compound, system, theory, adhesion energy between the two layers [J/m²]
SnMgSi2O6, "2D sheet, parallel bilayer, Sn-on-Mg stacking", r2SCAN+D3(BJ), 0.363
SiS2, "2D sheet, bilayer, one layer rotated by 180°, S over deeper-lying S", rVV10, 0.333